Calculated properties

Formula  Space group  Theory  Remark  Result
KH$_{2}$SCl  Pmma  HSE06 hybrid DFT  -  computed least direct gap 5.70 eV; computed band gap with spin-orbit coupling 5.66 eV
SrB2S4  R-3  r2SCAN meta-GGA  -  computed least direct gap 3.32 eV
Ag2P3  C2/m  HSE06 hybrid DFT  -  computed least direct gap 1.55 eV; computed band gap with spin-orbit coupling 1.01 eV
BaSr$_{2}$CrF$_{8}$  P-1  HSE06 hybrid DFT  -  computed least direct gap 4.92 eV
C$_{12}$H$_{30}$CdI$_{10}$N$_{6}$O$_{6}$  P-1  r2SCAN+rVV10  -  computed least direct gap 1.81 eV; computed band gap with spin-orbit coupling 1.51 eV
CdCN2  R-3m  HSE06 hybrid DFT  -  computed least direct gap 3.70 eV
Na$_{3}$Dy$_{2}$TmTe$_{6}$  C2/m  HSE06 hybrid DFT  4f levels left out  computed least direct gap 2.48 eV; computed band gap with spin-orbit coupling 1.48 eV; computed least direct gap with spin-orbit coupling 2.34 eV
C$_{4}$H$_{3}$N$_{2}$O$_{3}$PZn  P2$_{1}$/c  HSE06 hybrid DFT  -  computed least direct gap 4.18 eV; computed band gap with spin-orbit coupling 4.18 eV
RbNa$_{2}$CrF$_{8}$  P-1  HSE06 hybrid DFT  -  computed least direct gap 3.35 eV
K3LaCe2Se6  C2/m  HSE06 hybrid DFT  -  computed least direct gap 3.21 eV
Ac$_{3}$WO$_{6}$Cl$_{3}$  P6$_{3}$/m  r2SCAN meta-GGA  -  computed least direct gap 3.59 eV; computed band gap with spin-orbit coupling 3.53 eV
Rb$_{3}$TaTeSe$_{3}$  R3m  HSE06 hybrid DFT  -  computed least direct gap 2.87 eV; computed band gap with spin-orbit coupling 2.69 eV; computed least direct gap with spin-orbit coupling 2.69 eV